First-principles data

Formula	Symmetry	Case	Theory	Remark	Result
GdRh3Si2	P6/mmm	-	r2SCAN	-	logarithmic derivative of the magnetic moment with respect to volume 0.08; bulk modulus of elasticity 186 GPa
Pd8Bi2Se	C2/m	-	r2SCAN	-	Pd 4d projected DOS at the Fermi level (states/eV per Pd atom) 0.31; Bi 6s projected DOS at the Fermi level (states/eV per Bi atom) 0.068; Bi 6p projected DOS at the Fermi level (states/eV per Bi atom) 0.38; Se 4p projected DOS at the Fermi level (states/eV per Se atom) 0.40
Co3Ni4Cu	P4mm	-	r2SCAN	-	density of states N(E) averaged over approximately EF ± 0.4 eV 0.918 states/eV per atom; spin polarisation in the vicinity of the Fermi level -68.46 %; GH 95.27 GPa; VRH-averaged elastic modulus E 247.9 GPa; C11 391.3 GPa; C12 81.27 GPa
CuMgP2O7	P-1	-	r2SCAN	-	volume per atom 10.7 Å^3/atom
K2NiO2	I4/mmm	(110) surface, 5.5 Å film	PBEsol	-	largest atomic spin magnetic moment 1.221 μB
C16H15FN4O	P-1	-	r2SCAN+rVV10 shifted to the HSE06 gap	-	refractive index (589 nm, 42° from c) 1.61; refractive index at 589 nm in a direction 8° from the a axis 1.97; refractive index n at 37° from [010] (λ = 589 nm) 2.11
HgVTeO6	C2/c	-	r2SCAN	-	density-of-states mass of conduction electrons 5.1 m_0; effective density of states for electrons at room temperature 2.9e+20 cm⁻³; spacing of the two lowest conduction bands in the spin channel of the CBM 0.00 eV; hole mass 14 m_0; density of states effective mass of holes 17 m_0; effective DOS Nv (T = 300 K) 1.8e+21 cm⁻³
TiCo4Pt	F-43m	-	EAM (force field)	-	lowest optical phonon frequency at Γ (imaginary shown as negative) 39.09 cm⁻¹
Sc3RuAl2	P4/mmm	-	r2SCAN	metallic, and in good metals electrons carry most of the heat	Pugh ratio (K/G) 1.60; vl 6.50 km s⁻¹; transverse sound velocity 3.79 km s⁻¹; mean sound velocity vm 4.21 km s⁻¹; Debye temperature TD 476 K; theoretical minimum κL 1.1 W/m-K
amorphous In67Ga33 oxide	-	-	r2SCAN+rVV10	a learned potential made the glass; this method failed its lab check; its conductivities tend to be low	diffuson thermal conductivity (Allen-Feldman) at room temperature 0.757 W/m-K; 300 K thermal diffusivity 0.304 mm²/s
ZrNb3C3	R3m	at 1.5 GPa	N12	-	volume per atom 12.5 Å^3/atom
Cs2CdZnP2	Ibam	-	r2SCAN+rVV10	-	number of 5p electrons per cesium atom in filled states 5.9; occupied Cs 5p band center relative to the valence band maximum -9.82 eV; number of 4d electrons per cadmium atom in filled states 10; occupied Cd 4d band center relative to the valence band maximum -8.74 eV; number of 3d electrons per zinc atom in filled states 10; occupied Zn 3d band center relative to the valence band maximum -6.82 eV
TlGaP2S7	C2	-	r2SCAN shifted to the HSE06 gap	-	long-wavelength limit of the optical refractive index n∞ 2.38; high-frequency dielectric constant 5.66; RI at 589 nm 2.51; long-wavelength Δn 0.131; optical anisotropy Δn (589 nm) 0.172; Abbe coefficient 13
LiCrHB2O6	C2/c	-	r2SCAN+U	-	net spin moment 0.18 μB/atom
Sc8MgNi2	C2/m	-	r2SCAN	-	volume per atom 21.9 Å^3/atom
BiSbTe2S	R3m	absolute temperature 300 K	r2SCAN+rVV10	-	percentage ratio of third-order to harmonic forces under classical thermal sampling 19; percent 4-phonon contribution to τ⁻¹ of heat-carrying phonons 11; coherence contribution to lattice thermal conductivity in percent 11